Calculated properties

Cu2MnFeS4 (Pmn2_1) was studied in r²SCAN, where its unit cell volume (Z = 2) equals 298.6 Å³.
Within PBEsol, Ba2TiMoS6 (P-3m1) is found to have a unit cell volume (Z = 1) of 217.7 Å³.
KNaSmNbO5 (P4/nmm) was studied in r²SCAN, where its unit cell volume equals 266.0 Å³, its number of formula units Z equals 2 and its volume per atom equals 14.78 Å³.
Na2Ni3O5 (P-1) was studied in r2SCAN+U, where its unit cell volume (20 atoms) equals 191.6 Å³.
Within PBE+U, CrNbF6 (I4/mmm) is found to have a unit cell volume (Z = 2) of 287.8 Å³ and a volume per atom of 17.99 Å³.
Within PBEsol, Ta4MoIr3 (I4/mmm) is found to have a unit cell volume (Z = 2) of 256.5 Å³ and a volume per atom of 16.03 Å³.
SrCaSn2O6 (Imm2) was studied in r²SCAN, where its unit cell volume equals 258.0 Å³ and its number of formula units Z equals 2.
ordered Cd0.5Zn0.5Te (P4/mmm) was studied in LDA, where its unit cell volume (4 atoms) equals 95.98 Å³.
Within r²SCAN, Al2CO (Pna21) is found to have a unit cell volume of 177.9 Å³, a number of atoms in the cell of 16 and a volume per atom of 11.12 Å³.
Within AFQMC, zinc-blende BP (F-43m) is found to have a unit cell volume of 93.08 Å³ and a number of atoms in the cell of 8.
Within PBEsol, ordered InP0.5Sb0.5 (C2/m) is found to have a unit cell volume (8 atoms) of 190.5 Å³ and a volume per atom of 23.81 Å³.
Within PBE+D3(BJ), Ti2Sn2S7Se (P3m1) is found to have a unit cell volume of 251.5 Å³, a number of formula units Z of 1 and a volume per atom of 20.96 Å³.
Within r²SCAN, CuSn2As3 (Cc) is found to have a unit cell volume (24 atoms) of 613.4 Å³.
Zn2AlSiP4 (I-42m) was studied in r²SCAN, where its unit cell volume equals 312.3 Å³, its number of atoms in the cell equals 16 and its volume per atom equals 19.52 Å³.
Within SCAN, SrPb2Si2 (P-3m1) is found to have a unit cell volume of 145.1 Å³ and a number of atoms in the cell of 5.
KSrMnCl5 (C2/c) was studied in r2SCAN+U+rVV10, where its unit cell volume (Z = 4) equals 995.5 Å³ and its volume per atom equals 31.11 Å³.
Within MACE-MPA-0 (machine-learned potential), BaCaSnBiO6 (F-43m) is found to have a unit cell volume of 617.6 Å³ and a number of formula units Z of 4.
Ti2Ir3Pt3 (Pmmm) was studied in r²SCAN, where its unit cell volume (Z = 1) equals 116.7 Å³.
LaRh2AsP (P4/nmm) was studied in r²SCAN, where its unit cell volume equals 178.1 Å³, its number of atoms in the cell equals 10 and its volume per atom equals 17.81 Å³.
Within r²SCAN, Ti4GaC2Bi2 (P6_3/mmc) is found to have a unit cell volume of 310.5 Å³, a number of formula units Z of 2 and a volume per atom of 17.25 Å³.
Within MACE-MPA-0 (machine-learned potential), Ag2GeO3 (Imm2) is found to have a unit cell volume of 182.0 Å³ and a number of formula units Z of 2.
Within r²SCAN, tetragonal Mo2B is found to have a unit cell volume (12 atoms) of 145.7 Å³.
Ba3SnBr2 (Immm) was studied in r2SCAN+rVV10, where its unit cell volume equals 486.5 Å³ and its number of atoms in the cell equals 12.
Within r²SCAN, ThCr2Si2-type TlCo2S2 (I4/mmm) is found to have a unit cell volume (10 atoms) of 188.3 Å³ and a volume per atom of 18.83 Å³.
Within r²SCAN, LaNiIn (P-62m) is found to have a unit cell volume of 201.0 Å³ and a number of formula units Z of 3.
AsBi3P2 (Cm) was studied in vdW-DF3-opt2, where its unit cell volume (12 atoms) equals 333.8 Å³.
InPO2S2 (P1) was studied in HSE06, where its unit cell volume equals 132.4 Å³ and its number of formula units Z equals 1.
Ca2Li2HfSe5 (C2/m) was studied in r2SCAN+D3(BJ), where its unit cell volume (Z = 2) equals 442.6 Å³.
ScTi4S5 (P-6m2) was studied in r²SCAN, where its unit cell volume (10 atoms) equals 154.6 Å³.
C14H17ClN2OS2 (P-1) was studied in r2SCAN+rVV10, where its unit cell volume equals 722.2 Å³ and its number of atoms in the cell equals 74.
wurtzite InP was studied in PBEsol, where its unit cell volume equals 101.2 Å³ and its number of atoms in the cell equals 4.
NbRuMo4 (P3m1) was studied in PET-MAD-S 1.6 (machine-learned potential), where its unit cell volume equals 94.01 Å³ and its number of formula units Z equals 1.